{"formula": "ordered Cd₀.₆Hg₀.₄Se", "sg": "I4̄m2", "xc": "CHGNet 0.3.0+D3(BJ) (machine-learned potential)", "unit-cell volume [Å³]": 583.1, "number of atoms in the cell": 20, "volume per atom [Å³]": 29.15}
{"formula": "CsYMnCl₆", "sg": "P312", "xc": "r2SCAN+U+rVV10", "unit-cell volume [Å³]": 299.7, "number of atoms in the cell": 9, "volume per atom [Å³]": 33.30}
{"formula": "C3H6Cl6Si3", "sg": "P-1", "xc": "PET-OMat-S+D3(BJ) (machine-learned potential)", "unit-cell volume (36 atoms) [Å³]": 604.9}
{"formula": "Pd4Cu5", "sg": "I4/mmm", "xc": "GGA-PBEsol", "unit-cell volume (18 atoms) [Å³]": 232.5, "volume per atom [Å³]": 12.92}
{"formula": "As₂NbTe₃", "sg": "P3̄m1", "xc": "r2SCAN+rVV10", "unit-cell volume [Å³]": 307.0, "number of formula units Z": 2}
{"formula": "Na2Cr3Te2Se4", "sg": "C2/m", "xc": "r²SCAN", "unit-cell volume [Å³]": 520.1, "number of atoms in the cell": 22}
{"formula": "LiNbO3-type ZnPbO3", "sg": "R3c", "xc": "r²SCAN", "unit-cell volume (hexagonal axes, Z = 6) [Å³]": 366.5, "volume per atom [Å³]": 12.22}
{"formula": "BaPdIrSi₂", "sg": "I4̄m2", "xc": "GGA-PBEsol", "unit-cell volume [Å³]": 201.7, "number of formula units Z": 2}
{"formula": "TiFe₂In", "sg": "P4/mmm", "xc": "rVV10", "unit-cell volume [Å³]": 57.22, "number of atoms in the cell": 4}
{"formula": "PrRh₂P", "sg": "Cmcm", "xc": "r²SCAN", "unit-cell volume (16 atoms) [Å³]": 287.5, "volume per atom [Å³]": 17.97}
{"formula": "Tl₅Si₂", "sg": "Pmm2", "xc": "r²SCAN", "unit-cell volume [Å³]": 2094, "number of atoms in the cell": 77}
{"formula": "NaEu₃Ti₄O₁₂", "sg": "Pm", "xc": "r²SCAN", "unit-cell volume (Z = 1) [Å³]": 231.2}
{"formula": "ErFe4Si2", "sg": "Pnnm", "xc": "r²SCAN", "unit-cell volume [Å³]": 196.0, "number of atoms in the cell": 14, "volume per atom [Å³]": 14.00}
{"formula": "Bi₂RuFeO₆", "sg": "R3", "xc": "PET-OMat-S (machine-learned potential)", "unit-cell volume (hexagonal axes, Z = 3) [Å³]": 397.0}
{"formula": "Ta₃W₂Mo", "sg": "Cmmm", "xc": "N12", "unit-cell volume (Z = 2) [Å³]": 198.3, "volume per atom [Å³]": 16.52}
{"formula": "CaScLi2Ga2", "sg": "P-3m1", "xc": "HSE06", "unit-cell volume (6 atoms) [Å³]": 125.5}
{"formula": "CaSm₂FeS₅", "sg": "I4/mcm", "xc": "r²SCAN", "unit-cell volume [Å³]": 776.5, "number of formula units Z": 4, "volume per atom [Å³]": 21.57}
{"formula": "ScZr₂C₃", "sg": "C2/m", "xc": "r²SCAN", "unit-cell volume (Z = 4) [Å³]": 311.5}
{"formula": "ZrAgIn2", "sg": "P4/mmm", "xc": "r²SCAN", "unit-cell volume [Å³]": 83.06, "number of atoms in the cell": 4}
{"formula": "PtHgF₆", "sg": "R3̄", "xc": "HSE06", "unit-cell volume (hexagonal axes, Z = 3) [Å³]": 361.3}
{"formula": "Ga₃AsSb₂", "sg": "Imm2", "xc": "GGA-PBEsol", "unit-cell volume [Å³]": 319.7, "number of formula units Z": 2}
{"formula": "Nb₃V", "sg": "Cmcm", "xc": "r²SCAN", "unit-cell volume [Å³]": 269.7, "number of formula units Z": 4, "volume per atom [Å³]": 16.86}
{"formula": "Zr(CO₃)₂", "sg": "Pa3̄", "xc": "r2SCAN+rVV10", "unit-cell volume [Å³]": 491.8, "number of atoms in the cell": 36}
{"formula": "TaFeB4", "sg": "P6/mmm", "xc": "PET-OMat-S (machine-learned potential)", "unit-cell volume [Å³]": 48.64, "number of formula units Z": 1}
{"formula": "SrC₂", "sg": "C2/m", "xc": "PET-OMAD-S (machine-learned potential)", "unit-cell volume (Z = 4) [Å³]": 224.6, "volume per atom [Å³]": 18.72}
{"formula": "Ba2LaS3", "sg": "P-3m1", "xc": "PET-OMat-S (machine-learned potential)", "unit-cell volume (Z = 1) [Å³]": 181.4}
{"formula": "InSb₂Se₄Br", "sg": "C2/m", "xc": "r2SCAN+rVV10", "unit-cell volume [Å³]": 887.0, "number of formula units Z": 4}
{"formula": "VO(AsO₄)", "sg": "Pnma", "xc": "r2SCAN+rVV10", "unit-cell volume [Å³]": 350.3, "number of atoms in the cell": 28, "volume per atom [Å³]": 12.51}
{"formula": "TaSi5C6", "sg": "P3m1", "xc": "GGA-PBEsol", "unit-cell volume [Å³]": 131.9, "number of formula units Z": 1, "volume per atom [Å³]": 10.99}
{"formula": "Al4N3P", "sg": "P-43m", "xc": "PET-OMAD-S (machine-learned potential)", "unit-cell volume [Å³]": 101.2, "number of formula units Z": 1}
{"formula": "Li₂CaAg₂Sb₂", "sg": "R3̄m", "xc": "GGA-PBEsol", "unit-cell volume (hexagonal axes, Z = 3) [Å³]": 441.9}
{"formula": "YbOCl", "sg": "R3̄m", "xc": "r²SCAN", "unit-cell volume (hexagonal axes, 18 atoms) [Å³]": 342.2}